Computed values

uranium iron boride UFe2B6 [Immm] | DFT (r2SCAN) | magnetization M 0.00 μB per atom
C15H18O4 [P21] | r2SCAN+rVV10 | Bader partial charge averaged over C sites 0.22 e | Bader partial charge averaged over H sites 0.08 e | Bader partial charge averaged over O sites -1.18 e
potassium nickel oxide K2Ni7O14 [R-3] | r2SCAN+U+rVV10 | E_form -0.97 eV/atom
iron(II) tungstate (FeWO4) [Pbcn] | r2SCAN+U | effective mass of electrons along the crystallographic b axis 2.3 m0 | electron effective mass me* along the a direction 5.0 m0 | conduction-band effective mass along c 36 m0